First-principles data

| Formula | Space group | Theory | Reflectance at 450 nm [%] | Reflectance at 550 nm [%] | Reflectance at 633 nm [%] | Reflectance at 650 nm [%] |
|---|---|---|---|---|---|---|
| NdB4 | P4/mbm | r²SCAN | 33 | 31 | 40 | 41 |
| MoNiSi | P21/m | r²SCAN | 46 | 53 | 54 | 54 |
| Y8PdTe4Se3 | R-3m | r²SCAN+rVV10 | 25 | 26 | 34 | 36 |
| Sr3Ag4Zn4 | Immm | r²SCAN | 71 | 74 | 76 | 76 |